DFT results

crystal	space group	case	expt.	method	result
CuGe2P3	Cm	-	-	vdW-DF2	density of states within about 0.4 eV of the Fermi level 0.137 states/eV per atom
thortveitite-type V$_{2}$Mn$_{2}$O$_{7}$(110)	-	outermost layer O, subsurface O and Mn, from the bulk band edges	V2Mn2O7 (phase not stated): surface ionisation energy 5.5 eV (n-type film, UPS)	HSE06 hybrid DFT	surface ionization energy 6.69 eV
rhombohedral IrNi$_{2}$Ba$_{2}$	R-3m	-	-	r2SCAN+rVV10	nearest neighbours (Ni–Ir) 2.47 Å; nearest neighbours (Ba–Ni) 2.77 Å
Rb2U3SnS8	R3m	-	-	r2SCAN+rVV10	magnetisation 0.15 T